[r2SCAN meta-GGA] Y8Te (P-62m): formation energy from the elements = -0.34 eV per atom
[r2SCAN+rVV10] Y5BiSb4 (Immm): formation energy from the elements = -1.35 eV per atom
[PET-OMAD-S (machine-learned potential)] SrCd4Se2S3 (Immm): formation energy from the elements = -0.80 eV per atom
[vdW-DF2] Ba5In4Te4S7 (Imm2): formation energy from the elements = -1.43 eV per atom
[HSE06 hybrid DFT] KNaLi2Be4P4 (C2/m): formation energy from the elements = -0.56 eV per atom
[r2SCAN meta-GGA] FrHgF3 (Pm-3m): formation energy from the elements = -2.17 eV per atom
[r2SCAN+rVV10] C16H13N3O5S (P-1): formation energy from the elements = -0.18 eV per atom
[r2SCAN meta-GGA] Y6CP2Te3 (C2/m): formation energy from the elements = -1.56 eV per atom
[r2SCAN meta-GGA] MgB4 (Pnma): formation energy from the elements = -0.17 eV per atom; vs experiment: formation enthalpy = -25.1 kcal/mol, or -0.218 eV/atom (298 K, high-temperature equilibrium)
[DFT-LDA] Y4AsTe3 (Cmmm): formation energy from the elements = -1.52 eV per atom
[r2SCAN meta-GGA] NaCaOF (P4/mmm): formation energy from the elements = -3.03 eV per atom
[r2SCAN meta-GGA] CaNiSnN2 (Pm): formation energy from the elements = -0.44 eV per atom
[optB88-vdW] MgLa2O4 (Cmce) (remark: doubtful: it includes the strain energy of another functional's geometry): formation energy from the elements = -3.54 eV per atom
[r2SCAN meta-GGA] PbBi2O4 (C2/m): formation energy from the elements = -1.10 eV per atom
[r2SCAN meta-GGA] Sc2RhIn (P4/mmm): formation energy from the elements = -0.79 eV per atom
[r2SCAN meta-GGA] Nb5V (C2/m): formation energy from the elements = 0.02 eV per atom
[r2SCAN meta-GGA] CaCu4Al6 (P-6m2): formation energy from the elements = -0.29 eV per atom
[DFT (PBEsol)] Ba2EuCaMg2 (I4/mmm) (remark: not the ground state): formation energy from the elements = -0.02 eV per atom
[r2SCAN meta-GGA] Fe3Pd5 (Cmmm): formation energy from the elements = -0.13 eV per atom
[r2SCAN+rVV10] ZrTiMo2Si4 (Pm) (remark: doubtful: it includes the strain energy of another functional's geometry): formation energy from the elements = -0.54 eV per atom
[r2SCAN meta-GGA] Sc7Pd40BeSn8 (I4/mmm): formation energy from the elements = -0.65 eV per atom
[SevenNet-l3i5+D3(BJ) (machine-learned potential)] Ba2CaCdC4O12 (Pm): formation energy from the elements = -2.09 eV per atom
[r2SCAN meta-GGA] TiIn2Sn (P4/mmm): formation energy from the elements = -0.10 eV per atom
[r2SCAN+rVV10] C14H12Cl2O2 (P-1): formation energy from the elements = -0.17 eV per atom